Computed values

Hg2SnGeBi3P (P1) was studied in PET-MAD-S 1.6 (machine-learned potential), where its volume of the unit cell equals 262.1 Å³, its number of atoms in the cell equals 8 and its volume per atom equals 32.76 Å³.
apatite Ca5(PO4)3F was studied in rev-vdW-DF2, where its volume of the unit cell (42 atoms) equals 523.3 Å³.
Sn2GeS3 (P-3m1, No. 164) was studied in AM05, where its volume of the unit cell (6 atoms) equals 135.6 Å³ and its volume per atom equals 22.60 Å³.
TaTiSi (P-62m, No. 189) was studied in r2SCAN, where its volume of the unit cell (Z = 3) equals 140.8 Å³.
2H-SiC (P6_3mc, No. 186) was studied in PBEsol, where its volume of the unit cell equals 41.34 Å³ and its number of formula units Z equals 2.
Within r²SCAN+rVV10, Bi2ICl (C2/m, No. 12) is found to have a volume of the unit cell of 566.4 Å³ and a number of atoms in the cell of 16.
Ca4As2Se (P-6m2) was studied in MACE-MPA-0 (machine-learned potential), where its volume of the unit cell (7 atoms) equals 256.0 Å³.
Within optB86b-vdW, MgCuAl (P-62m) is found to have a volume of the unit cell (9 atoms) of 146.6 Å³.
ZrCoNi2Be2 (Cmmm, No. 65) was studied in r2SCAN, where its volume of the unit cell (12 atoms) equals 136.2 Å³.
Within r2SCAN, PbPt2O3 (Cmmm) is found to have a volume of the unit cell of 185.3 Å³, a number of atoms in the cell of 12 and a volume per atom of 15.44 Å³.
CsH2PO4 (P2_1/m, No. 11) was studied in HSE06, where its volume of the unit cell (Z = 2) equals 240.5 Å³ and its volume per atom equals 15.03 Å³.
K2S2 (P-62m, No. 189) was studied in r²SCAN+rVV10, where its volume of the unit cell (12 atoms) equals 357.4 Å³ and its volume per atom equals 29.78 Å³.